Computed values

r²SCAN predicts that YReB<sub>4</sub> (No. 55) has a unit cell volume of 248.4 Å³ and a number of formula units Z of 4. r²SCAN predicts that Lu<sub>2</sub>TaNbO<sub>8</sub> (No. 3) has a unit cell volume of 142.5 Å³ and a number of formula units Z of 1. r2SCAN+rVV10 predicts that Sr<sub>3</sub>PbTe<sub>4</sub> (No. 166) has a unit cell volume (hexagonal axes, Z = 3) of 874.3 Å³ and a volume per atom of 36.43 Å³. r²SCAN predicts that ZnIn<sub>2</sub>S<sub>2</sub>TeSe (No. 1) has a unit cell volume (Z = 1) of 193.1 Å³ and a volume per atom of 27.58 Å³.